HSE predicts that Br migration by the interstitial mechanism in HfO2 (polar orthorhombic, charge -1) (remark: In r2SCAN a form with the displaced host atom further from the guest, or the host further rearranged, lies up to 0.3 eV below the lowest compact form; this method missed its lab check) has an E_mig for diffusion along [0 0 1] of 1.06 eV.

r²SCAN gives the Ga–vacancy pair moving on the Al sublattice in wurtzite AlN (3- charge state) (remark: this method missed its lab check) an E_mig (within the (0 0 1) plane) of 2.22 eV.

HSE06 on a learned potential's paths gives O vacancy (V_O) diffusion in Ti3SnO8 in P2, #3 (ion charge: -2, path: the easiest) a migration energy of 1.45 eV.

HSE predicts that N migration by the interstitial mechanism in ZnTe in F-43m (zinc-blende, charge 0, unpaired electrons: 1) (remark: The search reached its limit of time before it had tried every likely hop, so a lower path is likelier than usual) has a 3D migration barrier of 0.88 eV.

RPA+ on r2SCAN's orbitals gives interstitial vanadium diffusion in 3C-SiC (2+ charge state, unpaired electrons: 3) (remark: If the spin changes on the way, to 1 unpaired electrons, the barrier in r2SCAN could be as low as 2.49 eV; If the spin changes on the way, to 1 unpaired electrons, the barrier in HSE06 could be as low as 2.58 eV; this method missed its lab check) a 3D migration barrier of 2.98 eV.

r²SCAN gives interstitial Na diffusion in wurtzite ZnO (1+ charge state) (remark: this method missed its lab check) an E_mig (within the (0 0 1) plane) of 0.94 eV.

HSE gives Ti migration by the interstitial mechanism in Y2O3 in Ia-3 (bixbyite, charge +2, unpaired electrons: 2) a 3D migration barrier of 2.07 eV.

r2SCAN on a learned potential's paths predicts that Ba vacancy (V_Ba) diffusion in Ba2In in Pnma, #62 (path: the easiest) has a migration energy of 0.31 eV.

r2SCAN on a learned potential's paths predicts that Ru vacancy (V_Ru) diffusion in L12 NbRu3 in Pm-3m, #221 (path: the easiest) has a migration energy of 1.07 eV.

r²SCAN gives interstitial P diffusion in zinc blende AlAs (1+ charge state) a 3D migration barrier of 0.68 eV.

HSE gives interstitial Sb diffusion in rutile GeO2 (5+ charge state) a migration barrier height along [0 1 0] of 2.53 eV.

r2SCAN on a learned potential's paths predicts that O vacancy (V_O) diffusion in La3YO6 in Ia-3, #206 (ion charge: -2, path: the easiest) has a migration energy of 0.75 eV.

HSE predicts that interstitial vanadium diffusion in diamond-cubic Ge (1+ charge state, unpaired electrons: 4) has a 3D migration barrier of 0.69 eV.

r²SCAN gives Br migration by the interstitial mechanism in SiO2 (α-quartz, charge +1) (remark: this method missed its lab check) an E_mig for diffusion along [0 0 1] of 0.47 eV.

CCSD(T) embedded in RPA+ predicts that interstitial K diffusion in θ-Al2O3 (1+ charge state) (remark: this method missed its lab check) has an E_mig for diffusion along [0 1 0] of 0.77 eV.

r²SCAN predicts that the Au–vacancy pair moving on the Ti sublattice in rock salt TiC (remark: The search reached its limit of time before it had tried every likely hop, so a lower path is likelier than usual; The C atoms round a vacancy of Ti can bond to each other in many ways, of which a search meets only some) has a 3D migration barrier of 6.40 eV.

r²SCAN gives the Si–vacancy pair moving on the Ag sublattice in fcc Ag a 3D migration barrier of 0.41 eV, a highest saddle-point energy for solute jumps of 0.41 eV, a diffusion activation energy of 1.15 eV, a single-vacancy formation energy of 0.86 eV and a binding energy of the solute-vacancy pair (positive when bound) of 0.12 eV.

RPA+ on HSE06's orbitals gives Ga migration by the vacancy mechanism in Ga2O3 (β-phase, charge -3) (remark: not checked against measurements) a migration energy for a single jump over the second-shortest distance (3.11 Å) of 2.44 eV.

CCSD(T) embedded in RPA+ predicts that interstitial Co diffusion in rock salt MgO (1+ charge state, unpaired electrons: 2) (remark: The program warned of embedding_open_shell_cut; this method missed its lab check) has a 3D migration barrier of 0.31 eV.

r²SCAN predicts that interstitial Ti diffusion in zircon-type HfSiO4 (4+ charge state) (remark: r2SCAN's barrier changed by +0.55 eV from the smaller supercell to the larger, so it may not be converged in the cell's size) has a migration barrier height along [0 0 1] of 1.17 eV and an upper bound for the barrier height of long-range 3-D migration of 1.94 eV.

HSE06 on a learned potential's paths predicts that Zn vacancy (V_Zn) diffusion in ordered ZnTe0.75Se0.25 in P-43m, #215 (ion charge: 2, path: the easiest) has a migration energy of 1.15 eV.

HSE gives Si migration by the interstitial mechanism in GaP in F-43m (zinc-blende, charge +2) a 3D migration barrier of 1.03 eV.

When Cu (Fm-3m) is measured, the activation energy of diffusion is 44 kcal/mol, or 1.91 eV (for Mn). r²SCAN gives the Mn–vacancy pair moving on the Cu sublattice in fcc Cu a 3D migration barrier of 0.75 eV, a highest saddle-point energy for solute jumps of 0.59 eV, a diffusion activation energy of 1.87 eV, a single-vacancy formation energy of 1.18 eV and a binding energy of the solute-vacancy pair (positive when bound) of 0.06 eV.

HSE predicts that P migration by the interstitial mechanism in YF3 in Pnma (orthorhombic, charge +5) (remark: 1 of the search's elastic bands or relaxations gave no result, which could hide a lower path) has a migration barrier height along [0 1 0] of 2.88 eV.